First-principles data

1. CaHgTi2O6 (I-42m): G0W0 with the Bethe-Salpeter equation (from r2SCAN) lowest zero-momentum exciton energy EX (G0W0/BSE) 2.63 eV, calculated electron–hole binding energy counted in the optical gap E_opt 0.16 eV
2. ordered Mg0.8Zn0.2O (#12): G0W0 with the Bethe-Salpeter equation (from r2SCAN) lowest zero-momentum exciton energy EX (G0W0/BSE) 6.38 eV, calculated electron–hole binding energy counted in the optical gap E_opt 0.64 eV
3. Rb2PdO2 (Immm): G0W0 with the Bethe-Salpeter equation (from r2SCAN) lowest zero-momentum exciton energy EX (G0W0/BSE) 2.05 eV, calculated electron–hole binding energy counted in the optical gap E_opt 1.50 eV